[DFT-PBEsol] Fe-Co-Ni compound Fe2CoNi [P2/m, #10]: magnetic moment = 7.07 μB per formula unit
[DFT-r2SCAN] titanium tungsten aluminum boride (TiWAlB6) [R3m, #160]: total spin moment = 0.00 μB per formula unit
[HSEsol] lead zirconium oxide (PbZrO4) [P2/c, #13]: total spin moment per formula unit = 0.00 μB
[DFT-r2SCAN] molybdenum oxide (MoO2) [Fm-3m, #225]: total moment μ_tot = 2.00 μB per formula unit
[DFT-r2SCAN] Mg-Zn compound MgZn3 [Pm-3m, #221]: total magnetic moment = 0.00 μB/formula unit
[DFT-r2SCAN] rubidium palladium fluoride (Rb3PdF5) [P4/mbm, #127]: total magnetic moment = 0.00 μB/formula unit
[LDA (VWN)] W-Ni compound WNi4 [I4/mmm, #139] (remark: another spin order may be lower): magnetic moment per formula unit = 1.00 μB
[DFT-PBE] gadolinium nickel silicide (Gd2NiSi2) [C2/m, #12]: magnetic moment per formula unit = 14.72 μB
[DFT-r2SCAN] Al3NbO20Ta2Ti4 [C2/m, #12]: net magnetic moment = 0.00 μB per formula unit
[r2SCAN+rVV10] scandium vanadium molybdenum oxide (ScVMoO7) [P-1, #2]: total spin moment = 0.00 μB per formula unit
[DFT-r2SCAN] Fe-Pt compound Fe2Pt [Fd-3m, #227]: total spin moment = 6.0 μB per formula unit
[PBEsol+SOC] Mg-Ti-Al compound Mg5TiAl2 [C222, #21] (remark: another spin order may be lower): net moment = 1.05 μB/formula unit
[DFT-r2SCAN] Ge5La8Se [I-4, #82]: total moment μ_tot = 1.70 μB per formula unit
[DFT-r2SCAN] Hf5Mn7 [P-3m1]: net magnetic moment = 0.00 μB/formula unit
[r2SCAN+rVV10] CaI2O6 [P2_1/c, #14]: magnetic moment per formula unit = 0.00 μB
[DFT-r2SCAN] Al8Nb3O48Ta5Ti8 [Cm, #8]: magnetic moment = 0.00 μB per formula unit
[DFT-r2SCAN] vanadium molybdenum oxide (V3MoO6) [R32, #155] (remark: the magnetic order is undecided): magnetic moment per formula unit = 4.0 μB
[r2SCAN+rVV10] cesium rubidium oxide (CsRbO) [C2/m, #12]: total magnetization per formula unit = 0.00 Bohr magnetons
[DFT-r2SCAN] Nb5CrMn4 [P4/mmm]: magnetic moment per formula unit = 0.76 μB
[DFT-r2SCAN] calcium iodide (CaI2) [P4_2/mnm, #136]: total spin moment per formula unit = 0.00 μB
[DFT-PBEsol] Y3MnB7 [Cmcm]: magnetic moment per formula unit = 0.16 μB
[DFT-r2SCAN] BaAg2O4 [Fmmm]: magnetic moment = 0.00 μB per formula unit
[HSEsol] CCdN2 [R-3m, #166]: total spin moment = 0.00 μB per formula unit
[DFT-r2SCAN] Hf-Nb-Fe-Rh compound HfNbFe3Rh [P4mm, #99] (remark: the magnetic order is undecided): net magnetic moment = 0.00 μB/formula unit
[DFT-r2SCAN] NiPd6Zn2 [Fmmm]: net magnetic moment = 1.56 μB per formula unit
[DFT-r2SCAN] Ti-Ta compound TiTa7 [R-3m, #166] (remark: the magnetic order is undecided): magnetic moment = 0.73 μB/formula unit
[DFT-r2SCAN] F4Mg13O28Sb4Zn7 [I-42m, #121]: magnetic moment per formula unit = 0.00 μB
[DFT-r2SCAN] silver gallium selenide (AgGa5Se8) [P-42m, #111]: magnetic moment = 0.00 μB/formula unit
[DFT-r2SCAN] calcium thallium oxide (CaTl5O2) [R-3m, #166]: total spin moment per formula unit = 0.00 μB
[r2SCAN+rVV10] lithium magnesium gallium oxide (LiMg4GaO6) [Cmmm, #65]: total magnetic moment per formula unit = 0.00 μB
[rev-vdW-DF2] CeMoO4Cl [Pc]: net moment = 0.01 μB/formula unit
[DFT-PBE] nickel tantalum oxide (Ni2Ta4O11) [P1, #1]: total spin moment per formula unit = 2.00 μB